Compound  Space group  Case  Method  Remark  Result
tetragonal Ag1 La1 O1 Te1  P4/nmm  oxygen vacancy  HSE  further charges may be stable  (+1/+2) charge transition level above the VBM 0.61 eV; (+1/+2) charge transition level below the CBM 1.79 eV; (0/+1) charge transition level above the VBM 1.53 eV; (0/+1) charge transition level below the CBM 0.87 eV
TiCuAuAl  F-43m  -  r²SCAN  -  wavelength of the dip in reflectivity 540 nm; reflectance R(λ$_{dip}$) 36 %
monoclinic C$_6$H$_5$FN$_2$O$_2$  P2$_1$/c  -  r2SCAN+rVV10  -  computed smallest direct gap 2.71 eV
InAlCrF6  C2  -  r2SCAN+U and HSE06  -  largest thin-film piezoelectric coefficient e$_{31}$,f 0.31 C/m²; highest piezoelectric harvester figure of merit 1.4 GPa
rhombohedral Al2 Ca2 Zn15  R$\bar{3}$m  -  r²SCAN  -  zz component of the Ca electric-field-gradient tensor in its principal axis system 0.25 ×10²¹ V/m²; EFG asymmetry parameter η at the Ca site 0.00; magnitude of e²qQ/h at the Ca site 0.243 MHz; highest NQR transition frequency for Ca 0.052 MHz; zz component of the Al electric-field-gradient tensor in its principal axis system -1.99 ×10²¹ V/m²; EFG asymmetry parameter η at the Al site 0.00
trigonal O6 Sn2 Zr1  P$\bar{3}$1m  magnesium at an interstitial site  r2SCAN, against HSE06's band edges  -  deepest defect level measured from the nearest band edge 0.97 eV
MgNiVO(PO4)2  Pnma  -  r2SCAN+U  -  E$_{hull}$ 31 meV atom⁻¹; ρ$_{calc}$ 3.56 g/cm³
β-AlGaO$_3$–β-Al$_{0.75}$Ga$_{1.25}$O$_3$ heterointerface (substrate: β-AlGaO$_3$(001))  -  -  a dielectric-dependent hybrid + spin-orbit coupling  this method failed a lab check: barrier for holes  VBO (β-AlGaO$_3$ − β-Al$_{0.75}$Ga$_{1.25}$O$_3$) -0.0741 eV
monoclinic ordered Tl$_2$Cd$_{0.75}$Zn$_{2.25}$Te$_4$  P2  -  r²SCAN  -  E$_f$ -0.4 eV/atom
cubic Al1 O4 V1  Fd$\bar{3}$m  -  HSE06+BSE  -  lowest direct exciton binding energy 1.406 eV; optical gap (lowest bright exciton) 3.528 eV; RI at 589 nm (incl. excitons) 2.207
beta-ZnP$_2$  -  substitutional oxygen impurity at the phosphorus site, reduced coordinates (0.08, 0.74, 0.89), position 4e  HSE  -  free-to-bound emission linewidth at 300 K (hole capture in charge state -1) 0.34 eV
monoclinic Cu2 S3 Sr2  C2/m  -  r²SCAN  -  magnitude of e²qQ/h at the Cu site 54.8 MHz; highest NQR transition frequency for Cu 27.6 MHz
single-layer PdS$_2$/Ti(0001)  -  -  r2SCAN+rVV10 with HSE06 band edges  the sheet didn't stay whole; this method failed a lab check: a barrier's change between two contacts, against spectra  n-type SBH 1.34 eV; p-type SBH 0.897 eV
monoclinic Ru6 Si5 Zn1  C2/m  substitutional arsenic impurity at the silicon site (site 1 of 3), substituted fraction x = 1/10  r2SCAN+rVV10  -  substitution energy E$_{sub}$ 1.5 eV
monoclinic Cl4 Mn1 Na1  C2/c  -  r2SCAN+U+rVV10  -  computed 1L band gap 1.66 eV
monoclinic Mg1 Pd1 Sn2  P2$_1$/m  -  r²SCAN  -  computed band gap in the presence of spin-orbit coupling 0.00 eV
cubic Fe1 H8 Li6  Fm$\bar{3}$m  -  r²SCAN  -  E$_f$ -0.4 eV/atom
orthorhombic N3 Ta1 Zn2  Cmc2$_1$  -  r²SCAN  -  hole effective mass along a 1.1 m_e; effective mass of holes in the c direction 2.0 m_e; hole effective mass along b 3.8 m_e
GdFe(CN)6·4H2O  Cmcm  -  r2SCAN+rVV10  without LO-TO splitting  highest-frequency Γ mode without LO–TO splitting 3750 1/cm
tetragonal Ga1 Hf1 Mo1 O6  P4$_2$nm  -  r2SCAN+U  -  electron effective mass in the ab plane 6.4 m_e; c-axis electron effective mass 17 m_e
trigonal Mo4 Nb2 W3  P$\bar{3}$m1  -  N12  -  atomic volume 16 Å^3/atom
Ba4SrO5  I4/m  Pr on Sr's site, in the growth that favours it most  r2SCAN with HSE06 band edges  -  formation energy at the VBM for charge state +1 -3.58 eV; formation energy at the VBM for charge state 0 -0.09 eV
HfTiS6  Pm  at 300 K  r2SCAN+rVV10  -  a-axis lattice thermal conductivity of a single 100 nm grain 5.1 W/(m K); phonon thermal conductivity in the b direction inside one 100 nm grain 9.2 W/(m K); lattice thermal conductivity κ$_L$ of an individual 100 nm crystallite along the c axis 0.67 W/(m K)
rhombohedral ordered Zr$_{0.75}$Ti$_{0.25}$S$_2$  R$\bar{3}$m  -  r2SCAN+D3(BJ)  without LO-TO splitting  highest-frequency Γ mode without LO–TO splitting 340 1/cm
monoclinic Ba1 Bi1 N1 O5  Cm  -  r²SCAN  -  E$_f$ -1.5 eV/atom
monoclinic Cl7 Ti1 Tl3  Cm  -  HSE  -  computed band-gap energy 2.5 eV
CaV$_{0.5}$Rh$_{0.5}$O$_3$  Pnma  random alloy  r2SCAN+U  -  E$_{mix}$ -33.5 meV atom⁻¹; alloy interaction parameter -0.670 eV per shared site; net spin moment m$_s$ 0.00 μ_B/atom; ρ$_{calc}$ 4.96 g/cm³; relative volume of mixing ΔV$_{mix}$/V$_{Vegard}$ 0.3 %
rhombohedral Ba1 Ni1 O8 Se2  R$\bar{3}$  -  r2SCAN+U  -  E$_{hull}$ 21 meV atom⁻¹; ρ$_{calc}$ 4.90 g/cm³
orthorhombic O7 Os1 Sm3  Cmcm  -  r²SCAN  -  shortest Os–O distance 1.95 Å; shortest Sm–O distance 2.27 Å
Cs2PuI2Br4  I4/mmm  -  r2SCAN+rVV10  -  shortest Pu–Br distance 2.75 Å; shortest Pu–I distance 2.98 Å; shortest Cs–Br distance 3.98 Å
hexagonal Cu1 Ni6 Sb1  P$\bar{6}$m2  -  r²SCAN  -  Sb 5p orbital occupancy per atom 3.6; mean energy of the filled antimony 5p states measured from the Fermi level -5.50 eV
monoclinic Ba2 Ge1 P2  P2$_1$/c  (22$\bar{1}$) surface plane  r²SCAN  -  surface energy per unit area 0.5 J/m^2